Computed values

ordered Zr0.5Ti0.5N (R-3m, No. 166) by PBEsol -> unit cell volume (hexagonal axes) 126.6 Å³, number of atoms in the cell 12